Crystal & Symmetry & Theory & Splitting of the top two valence bands [eV] \\
\hline
Nb2BaFr2O7 & C2/m, No. 12 & r2SCAN & 0.00 \\
ScAuSrS3 & Pnma, No. 62 & r2SCAN & 0.00 \\
C15H13NO7S & P-1, No. 2 & r²SCAN+rVV10 & 0.07 \\
NaCaGeO4H & P21, No. 4 & r2SCAN & 0.00 \\
Bi2(SO4)3 & P21/c & r2SCAN & 0.00 \\
C5H15NO7P2 & P-1, No. 2 & r²SCAN+rVV10 & 0.00 \\